DFT results

Within r2SCAN+U, ZnV2O4 in I41/a (at 300 K) is found to have a median MFP of heat-carrying phonons of 160 nm, a median v_g of heat-carrying phonons of 3.6 km/s and a median τ_ph (heat carriers) of 38 ps.
full-Heusler TiMn2Ge in #225 was studied in SevenNet-l3i5 (machine-learned potential), where its volume equals 13 A^3/atom.
Within r²SCAN, W2RhZn in P4/nmm (no spin) is found to have a formation energy of -0.2 eV/atom.
crystalline ScWN2 on amorphous ZrO2 with 7 O/nm² between them was studied in r2SCAN with HSE06 band edges (remark: a learned potential made the glass; doubtful), where its hole Schottky barrier equals 3.221 eV.
marokite-type Mn3O4 was studied in r2SCAN+U, where its specific heat c_v at 298 K equals 0.600 kJ/(kg K).
Within PBEsol, the (010) surface of Cu2CdGeSeTe3 in Cm (4.3 Å film) is found to have a surface energy of 0.4 J/m2.
Within Boltzmann equation in r2SCAN, rhombohedral KLuO2 in #166 (temperature: 300) is found to have a κ_l,avg at room temperature (r²SCAN) of 10.1 W/(m K), a lattice thermal conductivity along the least conductive direction at room temperature (BTE, r2SCAN) of 4.20 W/(m K), a κ_L,max/κ_L,min at room temperature (r2SCAN, BTE) of 3.12, an average frequency-normalised phonon linewidth at room temperature (Boltzmann transport, r2SCAN) of 1.95 % and a relative coherence contribution to the lattice thermal conductivity at room temperature (BTE, r2SCAN) of 1.39 %.
tetragonal Ca2SnBiN in #123 was studied in r²SCAN, where its L* equals 77, its a* coordinate in CIELAB color space equals 4, its b* value equals 1 and its chroma in the CIE L*a*b* colour space equals 4.